- Nd3IrO7 [Pm]: r2SCAN shifted to the HSE06 gap (remark: 4f levels left out) calculated absorption onset relative to the band gap 0.07 eV, photon energy hν at the 10 per micron onset of direct absorption 2.24 eV, direct contribution to the absorption coefficient at 589 nm 8.6 per μm, ideal solar conversion efficiency of a 0.5 micron thick PV cell without phonon-assisted absorption 30.1 %
- c-BN, Li in an interstitial position: HSE06 E(+/0) - E_VBM 5.69 eV, E_CBM - E(+/0) 0.11 eV
- Mg5AlSn4 [P4/mmm]: r²SCAN energy width ΔE of the hyperbolic window 0.21 eV, average interband dielectric loss factor ε″ over the 800–2500 nm band 27
- monoclinic FeCuY2O6 [P2_1/c]: r2SCAN+U ηQ(Fe) 0.50
- orthorhombic CaGe2O5, Ca on the Ge site, Wyckoff position 4h (0.11, 0.65, 0.5), at the chemical potential limit most favourable to the defect: r2SCAN with HSE06 band edges (remark: further charges may be stable) E_f(q = 0, EF = E_VBM) 5.85 eV, E_f(q = -1, EF = E_VBM) 6.83 eV, E_f(q = -2, EF = E_VBM) 9.34 eV
- CuB2O4 [I-42d]: B3LYP optical dielectric constant 3.24
- rhombohedral SnSrO3 [R-3]: r2SCAN+rVV10 formation energy per atom -2.50 eV/atom
- monoclinic Ga3S4 [P2/c]: r2SCAN+rVV10 calculated direct band gap 1.88 eV
- monoclinic Tl3NaRb2Cl6 [C2/m]: r2SCAN+rVV10 EFG Vzz (Rb) 1.53 ×10²¹ V/m², ηQ(Rb) 0.74, absolute value of eQV_zz/h at the rubidium nucleus 4.94 MHz, highest-frequency Rb NQR line 2.69 MHz, EFG Vzz (Na) 0.50 ×10²¹ V/m², ηQ(Na) 0.31
- monoclinic Zn2SiF8 [C2/m]: r²SCAN mean atomic volume 10.8 Å³ per atom
- cubic Pt2Mn2O7 [Fd-3m], calculated at 600 K: r2SCAN+U (remark: metallic, and in good metals electrons carry most of the heat; the lattice part leaves out scattering by electrons, so may be too high) κph 4.0 W m⁻¹ K⁻¹, lattice contribution to thermal conductivity in the isotopically pure limit 4.0 W m⁻¹ K⁻¹, lattice thermal conductivity including grain-boundary scattering (100 nm grains) 3.2 W m⁻¹ K⁻¹, lattice thermal diffusivity (D_lat) 1.1 mm²/s, heat capacity at constant volume (Cv) 3.57 MJ/(m³ K), anharmonic phonon linewidth as a percentage of phonon frequency (weighted by heat capacity) 5.4
- orthorhombic MgScO4B [Pnma]: r²SCAN B0 145 GPa
- orthorhombic GeS [Cmcm]: r2SCAN+rVV10 E_above_hull 88 meV per atom, cohesive energy per atom 3.78 eV/atom, theoretical density 4.33 g/cm³; vs measured: GeS (Pnma): cohesive energy = 715 kJ/mol (heats of formation); GeS (amorphous): density = 3.31 g/cm³
- tetragonal PtPd5As [P4/mmm]: r²SCAN mean atomic volume 15.6 Å³ per atom
- rhombohedral Ag6O7Se2 [R-3m]: HSE06 calculated energy band gap 2.45 eV
- monoclinic C6H8CoO4 [P2/c]: r2SCAN+rVV10 distance between the nearest hydrogen and carbon atoms 1.09 angstrom, distance between the nearest carbon and oxygen atoms 1.26 angstrom, distance between the nearest cobalt and oxygen atoms 1.94 angstrom